DFT results

formula  symmetry  functional  result
hexagonal CoRhAs  P-62m  DFT (r2SCAN)  cell volume (9 atoms) 125.0 Å³
rhombohedral Cs4Mn3V4O15  R3  r2SCAN+U  cell volume (hexagonal axes) 1538 Å³; number of formula units Z 3; volume per atom 19.72 Å³
Nb3W  Pm-3n  hybrid DFT (HSE06)  cell volume 140.7 Å³; number of formula units Z 2
orthorhombic Sc4OSe3  Cmmm  hybrid DFT (HSE06)  cell volume (16 atoms) 286.9 Å³; volume per atom 17.93 Å³
monoclinic Na2PdC4  P21/c  hybrid DFT (HSE06)  cell volume (14 atoms) 213.2 Å³
rhombohedral Na4AgBr5  R-3m  optB86b-vdW  cell volume (hexagonal axes, Z = 3) 772.5 Å³
rhombohedral RbLaS2  R-3m  PET-OMAD-S (machine-learned potential)  cell volume (hexagonal axes, Z = 3) 356.8 Å³
monoclinic Mg2SnGeN4  Pc  DFT (PBE)  cell volume 210.8 Å³; number of formula units Z 2